crystal  symmetry  method  result
CaSiO₃  C2/c, No. 15  DFT (r2SCAN)  unit-cell volume (Z = 8) 499.6 Å³; volume per atom 12.49 Å³
Co₂IrV₂  P4/mbm, No. 127  PET-OMat-S (machine-learned potential)  unit-cell volume 123.1 Å³; number of formula units Z 2; volume per atom 12.31 Å³
anti-ThCr2Si2-type BiGd₂O₂  -  DFT (r2SCAN)  unit-cell volume 208.3 Å³; number of atoms in the cell 10
HgCs₂F₆  Fm-3m, No. 225  SevenNet-0 (machine-learned potential)  unit-cell volume (36 atoms) 833.5 Å³; volume per atom 23.15 Å³
TaPt2Cu  Pmmm  DFT (PBEsol)  unit-cell volume 58.58 Å³; number of atoms in the cell 4; volume per atom 14.64 Å³
Al₃PtCa  I4mm, No. 107  hybrid DFT (HSE06)  unit-cell volume (10 atoms) 197.1 Å³
BeZnO2  I-42d  MACE-MPA-0 (machine-learned potential)  unit-cell volume 149.4 Å³; number of atoms in the cell 16; volume per atom 9.335 Å³
RbSbBF₇  P2₁3, No. 198  DFT (r2SCAN)  unit-cell volume 665.2 Å³; number of formula units Z 4
Ta₄MnAg₅Cs₁₀Te₂₀  Fddd, No. 70  r2SCAN+rVV10  unit-cell volume (320 atoms) 12740 Å³
InMn₂Ge  I4mm, No. 107  DFT (PBEsol)  unit-cell volume (8 atoms) 117.0 Å³
Te-I  -  vdW-DF-cx  unit-cell volume (3 atoms) 97.02 Å³; volume per atom 32.34 Å³
Bi₃YSe₄F₄  P3m1, No. 156  r2SCAN+rVV10+SOC  unit-cell volume 261.8 Å³; number of formula units Z 1
NiCoSi  Pnma, No. 62  DFT (r2SCAN)  unit-cell volume 125.7 Å³; number of atoms in the cell 12
CaLiSb  Pnma, No. 62  DFT (r2SCAN)  unit-cell volume (12 atoms) 294.7 Å³
SnGaPt₆  Fm-3m, No. 225  PET-MAD-S 1.6 (machine-learned potential)  unit-cell volume (Z = 4) 499.2 Å³
ZrSn2Se6  P-31c  r2SCAN+D3(BJ)  unit-cell volume 476.7 Å³; number of atoms in the cell 18; volume per atom 26.48 Å³
Y2ScGaC  P4/mmm  DFT (r2SCAN)  unit-cell volume (5 atoms) 106.0 Å³
half-Heusler MgLiAs  -  DFT (r2SCAN)  unit-cell volume 233.5 Å³; number of atoms in the cell 12
Cs3LiAuI5  Cm  r2SCAN+rVV10  unit-cell volume (Z = 2) 824.0 Å³
Co₅Mg₂GeC₂  P4/mbm, No. 127  DFT (PBE)  unit-cell volume 211.0 Å³; number of atoms in the cell 20
Y₃NaTe₄  Cmmm, No. 65  r2SCAN+rVV10  unit-cell volume 470.4 Å³; number of formula units Z 2
Hf2ZrTiN2  Amm2  DFT (r2SCAN)  unit-cell volume 177.4 Å³; number of formula units Z 2
RbSbOF₄  P-1, No. 2  DFT (r2SCAN)  unit-cell volume (14 atoms) 228.6 Å³
AuKC₂  P4₂/mmc, No. 131  DFT (LDA)  unit-cell volume (Z = 2) 177.5 Å³
CuCaCsSe₂  Cmme, No. 67  DFT (r2SCAN)  unit-cell volume 672.5 Å³; number of formula units Z 4; volume per atom 33.62 Å³
In₃Ru  P4₂/mnm, No. 136  SevenNet-l3i5 (machine-learned potential)  unit-cell volume (16 atoms) 370.9 Å³; volume per atom 23.18 Å³
NaAgAuTaO4  P2/c  hybrid DFT (HSE06)  unit-cell volume 233.8 Å³; number of formula units Z 2
Cd7HgSe8  P3m1  DFT (r2SCAN)  unit-cell volume 464.5 Å³; number of atoms in the cell 16
In3AlN4  P3m1  DFT (r2SCAN)  unit-cell volume (8 atoms) 114.2 Å³
ReO3-type MoO₃  Pm-3m, No. 221  DFT (PBEsol)  unit-cell volume 54.37 Å³; number of atoms in the cell 4
PtCs₂IClBr₂  Pm, No. 6  hybrid DFT (HSE06)  unit-cell volume (Z = 1) 308.4 Å³; volume per atom 44.05 Å³
In₂K₂Se₃  C2/m, No. 12  r2SCAN+rVV10  unit-cell volume (Z = 4) 866.0 Å³